Formula & Method & Unit cell volume (hexagonal axes, Z = 3) [Å³] \\
\hline
zeta-V$_4$C$_3$ & HSE06 & 198.9 \\